MnNbF6 (Fm-3m) | HSE | computed direct band gap: 2.27 eV
CsNaZrCl6 (P-31c) | HSE | computed direct band gap: 5.20 eV | computed SOC-corrected band gap: 5.18 eV
LiSc2NbN4 (Fmm2) | HSE | computed direct band gap: 2.04 eV | computed SOC-corrected band gap: 1.61 eV
Rb3Ca2SnCl9 (P-3m1) | HSE | computed direct band gap: 4.81 eV | computed SOC-corrected band gap: 4.51 eV | computed spin-orbit-corrected direct band-gap energy: 4.69 eV
RbUIrO6 (Imma) | r²SCAN | computed direct band gap: 0.13 eV
Mg8Ga11Sn8As27 (I-4m2) | r²SCAN+rVV10 | computed direct band gap: 0.13 eV
scandia (Pna2_1) | r²SCAN | computed direct band gap: 4.80 eV; vs experiment: Sc2O3 (Ia-3): band gap 5.7 eV
Re2O4Cl5 (P1) | r²SCAN+rVV10 | computed direct band gap: 1.71 eV | computed SOC-corrected band gap: 1.16 eV
magnesium sulfite (P2_1/c) | HSE | computed direct band gap: 6.44 eV | computed SOC-corrected band gap: 6.44 eV
NOF3 (P-3m1) | HSE | computed direct band gap: 7.47 eV
C14H15ClN4O (P-1) | HSE | computed direct band gap: 4.07 eV | computed SOC-corrected band gap: 4.05 eV
MgTa2N4 (Cmcm) | r²SCAN | computed direct band gap: 1.26 eV | computed SOC-corrected band gap: 0.78 eV
LiSr2ScB4O10 (P2_1/c) | HSE | computed direct band gap: 6.76 eV | computed SOC-corrected band gap: 6.76 eV
Sr3Ca3Ru4O14 (P1) | HSE | computed direct band gap: 0.99 eV
K6PbI8 (Fm-3m) | HSE | computed direct band gap: 4.33 eV | computed SOC-corrected band gap: 3.45 eV | computed spin-orbit-corrected direct band-gap energy: 3.61 eV
CsKCaF4 (I4mm) | HSE | computed direct band gap: 8.08 eV | computed SOC-corrected band gap: 8.03 eV
ZnIn3AsSe4 (P1) | GW (G0W0@r²SCAN) | computed direct band gap: 1.89 eV | Z(VBM): 0.76 | quasiparticle renormalization factor Z at the CBM: 0.79 | computed SOC-corrected band gap: 1.80 eV | computed spin-orbit-corrected direct band-gap energy: 1.80 eV
C8H21NO4S (P-1) | r²SCAN+rVV10 | computed direct band gap: 6.52 eV
LaBiO4 (C2/c) | HSE | computed direct band gap: 2.47 eV | computed SOC-corrected band gap: 2.49 eV | computed spin-orbit-corrected direct band-gap energy: 2.49 eV
La2ZnO4 (Cmce) | HSE | computed direct band gap: 3.38 eV | computed SOC-corrected band gap: 3.38 eV
La2OCl3 (C2/m) | HSE | computed direct band gap: 1.79 eV | computed SOC-corrected band gap: 1.77 eV
Ba2SrTi2O7 (I4/mmm) | HSE | computed direct band gap: 3.60 eV | computed SOC-corrected band gap: 3.45 eV
LiMnGeO4 (Imma) | r²SCAN+U | computed direct band gap: 1.55 eV
InSbS4 (Imma) | HSE | computed direct band gap: 0.97 eV | computed SOC-corrected band gap: 0.89 eV | computed spin-orbit-corrected direct band-gap energy: 0.98 eV